Simulation summary

Formula & Symmetry & Case & Theory & Remark & Result \\
\hline
LaCoGa4 & Cmcm & - & r²SCAN & - & (ρλ)_max (worst transport axis) 38.7 ×10⁻¹⁶ Ω m² \\
Li4 Mo1 O5 & P$\bar{1}$ & - & r²SCAN & - & elastic stiffness C44 55.3 GPa; elastic stiffness C55 64.9 GPa; elastic stiffness C66 53.5 GPa; elastic stiffness C14 -0.3 GPa; elastic stiffness C15 9.4 GPa; elastic stiffness C16 -1.6 GPa \\
Ni8 Sn1 Y3 & R3m & - & r²SCAN & - & density of states at the Fermi energy 0.80 per eV per atom \\
Cu1 Mg1 Rh1 Sc1 & F$\bar{4}$3m & - & r²SCAN & metallic, and in good metals electrons carry most of the heat & K/μ 3.26; v$_{l}$ 5.02 km/s; transverse elastic wave velocity v$_{t}$ 2.34 km/s; average acoustic velocity 2.64 km/s; Debye characteristic temperature 312 K; minimal lattice thermal conductivity (k$_{min}$) 0.85 W/mK \\
(100) Ru1 Si1 Y1 surface & P4/nmm & d$_{slab}$ = 18.7 Å & r2SCAN+SOC & - & vacuum work function 3.70 eV \\
Ag1 La2 & I4/mcm & - & r²SCAN & - & interband imaginary permittivity ε″ at 3 eV 6.6; interband imaginary permittivity ε″ at 5 eV 3.6 \\
Ag1 La1 Te2 & R$\bar{3}$m & - & GGA-PBEsol & - & bulk elastic modulus 52 GPa \\
Zn4TeSe3 & P-43m & - & r2SCAN+rVV10 & - & shear elastic modulus 28 GPa; Young's modulus of elasticity 74 GPa \\